We ran r2SCAN on FeHf2B2 (Cmmm) and found that its energy above the convex hull is 76 meV per atom, its crystal binding energy relative to isolated atoms is 6.60 eV atom⁻¹, its DOS(EF) is 0.42 per eV per atom, its bare Sommerfeld coefficient is 4.95 mJ/(mol K²), its crystal density is 11.69 g/cm³ and its SOC-corrected formation energy is -0.647 eV atom⁻¹.